Computed values

La₅Ir₂AgIn₂ [P4/mbm]
functional: r2SCAN meta-GGA
bare Drude plasma energy: 2.42 eV
smallest principal Drude plasma energy ħω_p: 1.74 eV
energy of the lowest-lying plasmon: 11.70 eV
−ε1/ε2 at 633 nm: 0.15
opaque-surface solar absorptance α_sol: 42 %
fraction of daylight transmitted by a 10-nm-thick film: 29 %

Mg₄In₂Bi [I-42d]
functional: r2SCAN meta-GGA
bare Drude plasma energy: 4.05 eV
energy of the lowest-lying plasmon: 11.46 eV
−ε1/ε2 at 633 nm: 0.97
opaque-surface solar absorptance α_sol: 23 %
fraction of daylight transmitted by a 10-nm-thick film: 19 %
hyperbolic window width: 0.00 eV

Y₅PdAu₄ [P4/mmm]
functional: r2SCAN meta-GGA
bare Drude plasma energy: 5.08 eV
smallest principal Drude plasma energy ħω_p: 4.35 eV
energy of the lowest-lying plasmon: 11.17 eV
−ε1/ε2 at 633 nm: 0.92
opaque-surface solar absorptance α_sol: 37 %
fraction of daylight transmitted by a 10-nm-thick film: 59 %

TiFeCo6 [P4/mmm]
functional: r2SCAN meta-GGA
bare Drude plasma energy: 4.45 eV
smallest principal Drude plasma energy ħω_p: 4.29 eV
energy of the lowest-lying plasmon: 12.31 eV
−ε1/ε2 at 633 nm: 0.11
opaque-surface solar absorptance α_sol: 35 %
fraction of daylight transmitted by a 10-nm-thick film: 15 %

SrPd₃Si [Imma]
functional: r2SCAN meta-GGA
bare Drude plasma energy: 3.91 eV
smallest principal Drude plasma energy ħω_p: 3.48 eV
opaque-surface solar absorptance α_sol: 46 %
fraction of daylight transmitted by a 10-nm-thick film: 27 %
hyperbolic window width: 0.00 eV
average interband ε₂ between 800 and 2500 nm: 20

La₃GaI₃ [I4₁32]
functional: r²SCAN+rVV10
bare Drude plasma energy: 1.59 eV
energy of the lowest-lying plasmon: 9.85 eV
opaque-surface solar absorptance α_sol: 71 %
fraction of daylight transmitted by a 10-nm-thick film: 57 %
average interband ε₂ between 800 and 2500 nm: 8.5

La2Pt4Ga3Sb [P-4m2]
functional: r2SCAN meta-GGA
bare Drude plasma energy: 4.18 eV
smallest principal Drude plasma energy ħω_p: 1.91 eV
energy of the lowest-lying plasmon: 12.90 eV
−ε1/ε2 at 633 nm: 0.34
opaque-surface solar absorptance α_sol: 40 %
fraction of daylight transmitted by a 10-nm-thick film: 32 %

VMn₂Al₃ [P4mm]
functional: r2SCAN meta-GGA
bare Drude plasma energy: 3.51 eV
smallest principal Drude plasma energy ħω_p: 1.36 eV
energy of the lowest-lying plasmon: 17.68 eV
opaque-surface solar absorptance α_sol: 44 %
fraction of daylight transmitted by a 10-nm-thick film: 22 %
hyperbolic window width: 0.00 eV

Ti₅Ru₆Sb [Immm]
functional: r2SCAN meta-GGA
bare Drude plasma energy: 2.58 eV
smallest principal Drude plasma energy ħω_p: 2.34 eV
energy of the lowest-lying plasmon: 14.70 eV
opaque-surface solar absorptance α_sol: 44 %
fraction of daylight transmitted by a 10-nm-thick film: 12 %
hyperbolic window width: 0.00 eV

D019 YMg3 [P63/mmc]
functional: r2SCAN meta-GGA
bare Drude plasma energy: 3.70 eV
smallest principal Drude plasma energy ħω_p: 3.60 eV
energy of the lowest-lying plasmon: 11.39 eV
−ε1/ε2 at 633 nm: 0.65
opaque-surface solar absorptance α_sol: 35 %
fraction of daylight transmitted by a 10-nm-thick film: 32 %

Nb₅Ge [Cmmm]
functional: r2SCAN meta-GGA
bare Drude plasma energy: 3.75 eV
smallest principal Drude plasma energy ħω_p: 3.29 eV
energy of the lowest-lying plasmon: 20.98 eV
−ε1/ε2 at 633 nm: 0.22
opaque-surface solar absorptance α_sol: 37 %
fraction of daylight transmitted by a 10-nm-thick film: 19 %

SrPt2B [P6222]
functional: r2SCAN meta-GGA
bare Drude plasma energy: 2.90 eV
smallest principal Drude plasma energy ħω_p: 2.21 eV
energy of the lowest-lying plasmon: 10.19 eV
−ε1/ε2 at 633 nm: 0.15
opaque-surface solar absorptance α_sol: 45 %
fraction of daylight transmitted by a 10-nm-thick film: 31 %

LaIr3AuB [P6/mmm]
functional: r2SCAN meta-GGA
bare Drude plasma energy: 4.16 eV
smallest principal Drude plasma energy ħω_p: 3.47 eV
energy of the lowest-lying plasmon: 18.83 eV
−ε1/ε2 at 633 nm: 0.27
opaque-surface solar absorptance α_sol: 40 %
fraction of daylight transmitted by a 10-nm-thick film: 32 %

Ba₂IrO₃ [Immm]
functional: r2SCAN meta-GGA
bare Drude plasma energy: 3.05 eV
smallest principal Drude plasma energy ħω_p: 0.18 eV
energy of the lowest-lying plasmon: 2.35 eV
interband absorption edge: 2.78 eV
spectral width of the transmission window above the plasmon: 0.43 eV
opaque-surface solar absorptance α_sol: 63 %

ScAgGa [Imm2]
functional: r2SCAN meta-GGA
bare Drude plasma energy: 3.57 eV
smallest principal Drude plasma energy ħω_p: 3.30 eV
energy of the lowest-lying plasmon: 12.70 eV
−ε1/ε2 at 633 nm: 0.28
opaque-surface solar absorptance α_sol: 44 %
fraction of daylight transmitted by a 10-nm-thick film: 34 %

HfTi2C2 [R-3m]
functional: r2SCAN meta-GGA
bare Drude plasma energy: 3.29 eV
smallest principal Drude plasma energy ħω_p: 2.79 eV
energy of the lowest-lying plasmon: 9.20 eV
opaque-surface solar absorptance α_sol: 51 %
fraction of daylight transmitted by a 10-nm-thick film: 30 %
hyperbolic window width: 0.00 eV

LuRh₃B [Pm-3m]
functional: r2SCAN meta-GGA
bare Drude plasma energy: 3.60 eV
energy of the lowest-lying plasmon: 13.67 eV
opaque-surface solar absorptance α_sol: 48 %
fraction of daylight transmitted by a 10-nm-thick film: 16 %
average interband ε₂ between 800 and 2500 nm: 15

MnRuGe [P-62m]
functional: r2SCAN meta-GGA
bare Drude plasma energy: 2.97 eV
smallest principal Drude plasma energy ħω_p: 2.31 eV
energy of the lowest-lying plasmon: 20.11 eV
opaque-surface solar absorptance α_sol: 49 %
fraction of daylight transmitted by a 10-nm-thick film: 18 %
hyperbolic window width: 0.00 eV

CaZnPb [P6₃mc]
functional: r2SCAN meta-GGA
bare Drude plasma energy: 1.62 eV
smallest principal Drude plasma energy ħω_p: 1.18 eV
energy of the lowest-lying plasmon: 11.59 eV
interband absorption edge: 0.47 eV
opaque-surface solar absorptance α_sol: 43 %
fraction of daylight transmitted by a 10-nm-thick film: 8 %

VCr4Al [P4/mmm]
functional: r2SCAN meta-GGA
bare Drude plasma energy: 3.54 eV
smallest principal Drude plasma energy ħω_p: 2.70 eV
energy of the lowest-lying plasmon: 16.85 eV
opaque-surface solar absorptance α_sol: 48 %
fraction of daylight transmitted by a 10-nm-thick film: 18 %
hyperbolic window width: 0.00 eV

Ru₆Al₅As [Immm]
functional: r2SCAN meta-GGA
bare Drude plasma energy: 5.81 eV
smallest principal Drude plasma energy ħω_p: 5.09 eV
opaque-surface solar absorptance α_sol: 41 %
fraction of daylight transmitted by a 10-nm-thick film: 47 %
average interband ε₂ between 800 and 2500 nm: 11

Rh₂SnSi [Pmmn]
functional: r2SCAN meta-GGA
bare Drude plasma energy: 5.49 eV
smallest principal Drude plasma energy ħω_p: 4.20 eV
energy of the lowest-lying plasmon: 18.84 eV
−ε1/ε2 at 633 nm: 0.08
opaque-surface solar absorptance α_sol: 45 %
fraction of daylight transmitted by a 10-nm-thick film: 33 %

Nb2VRu9 [P4/mmm]
functional: r2SCAN meta-GGA
bare Drude plasma energy: 6.96 eV
smallest principal Drude plasma energy ħω_p: 6.04 eV
energy of the lowest-lying plasmon: 10.30 eV
−ε1/ε2 at 633 nm: 0.15
opaque-surface solar absorptance α_sol: 27 %
fraction of daylight transmitted by a 10-nm-thick film: 10 %

Ba₂SrAl₂Sn₂ [Immm]
functional: r2SCAN meta-GGA
bare Drude plasma energy: 2.04 eV
smallest principal Drude plasma energy ħω_p: 0.74 eV
energy of the lowest-lying plasmon: 10.50 eV
interband absorption edge: 0.37 eV
opaque-surface solar absorptance α_sol: 58 %
fraction of daylight transmitted by a 10-nm-thick film: 28 %

SrCu₅As₂ [Immm]
functional: r2SCAN meta-GGA
bare Drude plasma energy: 4.44 eV
smallest principal Drude plasma energy ħω_p: 3.88 eV
energy of the lowest-lying plasmon: 14.80 eV
opaque-surface solar absorptance α_sol: 50 %
fraction of daylight transmitted by a 10-nm-thick film: 42 %
hyperbolic window width: 0.00 eV

YSn [Pnma]
functional: r2SCAN meta-GGA
bare Drude plasma energy: 3.41 eV
smallest principal Drude plasma energy ħω_p: 1.89 eV
energy of the lowest-lying plasmon: 13.63 eV
opaque-surface solar absorptance α_sol: 51 %
fraction of daylight transmitted by a 10-nm-thick film: 28 %
hyperbolic window width: 0.26 eV

V5Co [Cmmm]
functional: r2SCAN meta-GGA
bare Drude plasma energy: 5.21 eV
smallest principal Drude plasma energy ħω_p: 4.74 eV
energy of the lowest-lying plasmon: 10.74 eV
−ε1/ε2 at 633 nm: 0.15
opaque-surface solar absorptance α_sol: 35 %
fraction of daylight transmitted by a 10-nm-thick film: 17 %

Mg₄AuIn [Pmmm]
functional: r2SCAN meta-GGA
bare Drude plasma energy: 6.08 eV
smallest principal Drude plasma energy ħω_p: 5.68 eV
energy of the lowest-lying plasmon: 10.23 eV
−ε1/ε2 at 633 nm: 0.21
opaque-surface solar absorptance α_sol: 29 %
fraction of daylight transmitted by a 10-nm-thick film: 16 %

La₂NiIrZn₄ [Amm2]
functional: r2SCAN meta-GGA
bare Drude plasma energy: 3.85 eV
smallest principal Drude plasma energy ħω_p: 2.85 eV
energy of the lowest-lying plasmon: 12.91 eV
opaque-surface solar absorptance α_sol: 43 %
fraction of daylight transmitted by a 10-nm-thick film: 22 %
hyperbolic window width: 0.00 eV

Cu₈ZnIn₂ [Immm]
functional: r2SCAN meta-GGA
bare Drude plasma energy: 7.49 eV
smallest principal Drude plasma energy ħω_p: 6.59 eV
energy of the lowest-lying plasmon: 11.98 eV
−ε1/ε2 at 633 nm: 2.5
opaque-surface solar absorptance α_sol: 20 %
fraction of daylight transmitted by a 10-nm-thick film: 42 %

Nb₃AlB₄ [Pmmm]
functional: r2SCAN meta-GGA
bare Drude plasma energy: 4.54 eV
smallest principal Drude plasma energy ħω_p: 2.98 eV
energy of the lowest-lying plasmon: 21.90 eV
opaque-surface solar absorptance α_sol: 44 %
fraction of daylight transmitted by a 10-nm-thick film: 20 %
hyperbolic window width: 0.00 eV

beta-Au₇Ga₂
functional: r2SCAN meta-GGA
bare Drude plasma energy: 5.17 eV
smallest principal Drude plasma energy ħω_p: 4.46 eV
−ε1/ε2 at 633 nm: 0.85
opaque-surface solar absorptance α_sol: 26 %
fraction of daylight transmitted by a 10-nm-thick film: 25 %
hyperbolic window width: 0.00 eV